{"compound": "BiGa2OF7", "space_group": "Imm2", "method": "DFT-r2SCAN", "net moment per formula unit [μB]": 0.00}
{"compound": "MoFeO₃", "space_group": "P3̄1c", "method": "r2SCAN+U", "total spin moment [μB/formula unit]": 0.00}
{"compound": "CuZnSr₄O₆", "space_group": "C2/m", "method": "AM05", "remark": "another spin order may be lower", "total magnetic moment [μB per formula unit]": 1.00}
{"compound": "BiRh₃Mn₂", "space_group": "P3̄m1", "method": "TM", "M_tot per f.u. [μB]": 9.77}
{"compound": "Ga₃CuP₂Se₂", "space_group": "Fmm2", "method": "DFT-r2SCAN", "net magnetic moment [μB/formula unit]": 0.00}
{"compound": "InTiHfN", "space_group": "P3̄m1", "method": "DFT-r2SCAN", "magnetic moment [μB per formula unit]": 0.00}
{"compound": "NiAs-type NiS", "method": "DFT-r2SCAN", "net magnetic moment [μB per formula unit]": 0.00}
{"compound": "tetragonal FeTe", "method": "r2SCAN+rVV10", "remark": "other calculations of this phase find no net moment", "total spin moment per formula unit [μB]": 2.52}
{"compound": "Al₄Co₂Fe", "space_group": "I4/mmm", "method": "SCAN", "remark": "doubtful", "total spin moment [μB/formula unit]": 0.18}
{"compound": "FeTlBr₃", "space_group": "Pnma", "method": "r2SCAN+rVV10", "net moment per formula unit [μB]": 0.00}
{"compound": "Co₇Rh₅", "space_group": "P3m1", "method": "DFT-r2SCAN", "remark": "another spin order may be lower", "total spin moment per formula unit [μB]": 16.94}
{"compound": "Co₂FeTc", "space_group": "Cmcm", "method": "DFT-PBEsol", "magnetic moment [μB per formula unit]": 0.00}
{"compound": "cubic ZrCuF6", "space_group": "Fm-3m", "method": "LAK", "magnetic moment per formula unit [μB]": 1.00}
{"compound": "Zn₁₂La₂Ba₂Na", "space_group": "I4/mmm", "method": "DFT-r2SCAN", "total spin moment per formula unit [μB]": 0.00}
{"compound": "CoMnCl₃I", "space_group": "P1", "method": "DFT (LDA)", "remark": "not the ground state", "net magnetic moment [μB/formula unit]": 8.00}
{"compound": "La₅Si₃", "space_group": "I4/mcm", "method": "vdW-DF3-opt2", "magnetic moment [μB per formula unit]": 0.00}
{"compound": "FrNpF6", "space_group": "P-1", "method": "r2SCAN+U", "total spin moment [μB per formula unit]": 2.0}
{"compound": "Sr2(VO)3(SeO3)5", "space_group": "Pnma", "method": "revPBE+D3", "remark": "in its own antiferromagnetic order", "total magnetization [μB per formula unit]": 0.00}
{"compound": "SnRhTb", "space_group": "P6̄2m", "method": "DFT-r2SCAN", "remark": "4f moments left out", "magnetic moment [μB per formula unit]": 0.00}
{"compound": "Gd₂O₂Se", "space_group": "P3̄m1", "method": "HSE03", "remark": "other calculations of this phase find no net moment", "total magnetic moment per formula unit [μB]": 14.0}
{"compound": "Ba8ZnB6N12", "space_group": "Fd-3m", "method": "DFT-HSE06", "total magnetic moment [μB per formula unit]": 0.00}
{"compound": "Sn₃Pd₄NiSr₂", "space_group": "P4̄m2", "method": "DFT-r2SCAN", "total magnetic moment per formula unit [μB]": 0.00}
{"compound": "Ti5In3", "space_group": "Fmmm", "method": "DFT-r2SCAN", "magnetic moment per formula unit [μB]": 0.00}
{"compound": "PbMnO₃", "space_group": "R3c", "method": "DFT-PBEsol", "remark": "not the ground state", "total magnetic moment [μB/formula unit]": 3.00}
{"compound": "ScSiBr", "space_group": "P3̄m1", "method": "r2SCAN+rVV10", "magnetic moment per formula unit [μB]": 0.00}
{"compound": "CdCl2-type CoCl₂", "space_group": "R3̄m", "method": "PBEsol0", "remark": "other calculations of this phase find no net moment", "total magnetic moment [μB/formula unit]": 3.0}
{"compound": "RuTaO5", "space_group": "C2", "method": "r2SCAN+rVV10", "total spin moment [μB/formula unit]": 0.00}
{"compound": "V4Rh5Cu", "space_group": "P4/mmm", "method": "DFT-r2SCAN", "net moment [μB/formula unit]": 0.00}
{"compound": "Ti8ON7", "space_group": "Fm-3m", "method": "r2SCAN+rVV10", "magnetic moment per formula unit [μB]": 0.00}
{"compound": "WMnO₅", "space_group": "P4/n", "method": "PBE+U", "remark": "another spin order may be lower", "magnetic moment per formula unit [μB]": 3.00}
{"compound": "Co₂PdMn", "space_group": "P4mm", "method": "DFT-PBE", "remark": "another spin order may be lower", "total spin moment [μB/formula unit]": 6.99}
{"compound": "MgBF₄I", "space_group": "P3", "method": "DFT-r2SCAN", "magnetic moment [μB per formula unit]": 0.00}